{"formula": "GaNb₃(PO₄)₆", "sg": "R3, #146", "xc": "DFT-r2SCAN", "electron effective mass m* [m_0]": 6.60}
{"formula": "C₁₁H₁₁ClN₂O₃", "sg": "P-1, #2", "xc": "r²SCAN+rVV10", "electron effective mass m* [m_0]": 5.70}
{"formula": "CsRb₃Te₂", "sg": "P-4m2, #115", "xc": "r²SCAN+rVV10", "electron effective mass m* [m_0]": 0.32}
{"formula": "TlAgBiCl6", "sg": "C2", "xc": "r²SCAN+rVV10", "electron effective mass m* [m_0]": 5.00}
{"formula": "BaLaO₆I", "sg": "P312, #149", "xc": "DFT-PBEsol", "electron effective mass m* [m_0]": 0.63}
{"formula": "orthorhombic perovskite barium titanate", "xc": "DFT (LDA)", "electron effective mass m* [m_0]": 0.79, "experiment": "BaTiO3 (P4mm): electron mass = 6.5 m_e (n-type)"}
{"formula": "Rb₂UTe₃", "sg": "C2/m, #12", "xc": "r²SCAN+rVV10", "electron effective mass m* [m_0]": 7.50}
{"formula": "C₃₀H₄₀Br₂O₂S₂", "sg": "P-1, #2", "xc": "r²SCAN+rVV10", "electron effective mass m* [m_0]": 2.50}
{"formula": "GaScInN₃", "sg": "Imm2, #44", "xc": "DFT-PBEsol", "electron effective mass m* [m_0]": 0.16}
{"formula": "RbGe₂N₃", "sg": "Cmc2₁, #36", "xc": "DFT-r2SCAN", "electron effective mass m* [m_0]": 0.23}
{"formula": "Tl₃Y₂SbS₆", "sg": "C2/m, #12", "xc": "r²SCAN+rVV10", "electron effective mass m* [m_0]": 0.26}
{"formula": "Cs₄OBrF", "sg": "P2₁/m, #11", "xc": "r²SCAN+rVV10", "electron effective mass m* [m_0]": 0.45}